First-principles data

We ran DFT (r2SCAN) on BeSi3O (P1) and found that its magnetic moment is 0.00 μB/formula unit.

We ran DFT-PBE on MnCdS2 (R3m) (remark: not the ground state) and found that its net moment is 5.0 μB/formula unit.

When Sn2PbS6 (P-31m) is calculated with r2SCAN+rVV10, the magnetic moment is 0.00 μB/formula unit.

We ran r2SCAN+rVV10 on digadolinium carbide (R-3m) and found that its net moment per formula unit is 15.5 μB.